formula, space group, functional, remark, result
AgCuAl2Te4, I-4, HSE06, -, total spin moment 0.00 μB/formula unit
BaMo2TcO9, P-3m1, r2SCAN+U, -, total magnetic moment 0.00 μB per formula unit
Ta2Cr3Ge, Cmcm, r²SCAN, -, magnetic moment 0.00 μB per formula unit
Zr2Co12Si7, P-6, r²SCAN, -, magnetic moment 0.00 μB per formula unit
La2SbTe, R-3m, LDA, -, total spin moment per formula unit 0.00 μB
hafnium trichloride (HfCl3), P-62m, r2SCAN+rVV10, -, magnetic moment per formula unit 0.00 μB
samarium oxybromide (SmOBr), R-3m, HSE06, other calculations of this phase find no net moment, total magnetic moment 5.00 μB per formula unit
Cu2MgGeTe4, I-42m, r²SCAN, -, net magnetic moment 0.00 μB/formula unit
Ca2TiO4, Fd-3m, HSE06, -, total spin moment per formula unit 0.00 μB
cadmium diarsenide (CdAs2), I4122, HSE06, -, net magnetic moment 0.00 μB/formula unit
Sr3LaSi8, P-4m2, r²SCAN, -, net magnetic moment 0.00 μB per formula unit
Mn3Cr2Ti(PO4)6, P1, r2SCAN+U, -, total spin moment 7.00 μB/formula unit